First-principles data

Within HSE06 hybrid DFT, Al$_2$BaGa$_2$O$_7$ (R32) is found to have a cell volume (hexagonal axes) of 654.9 Å³ and a number of atoms in the cell of 36.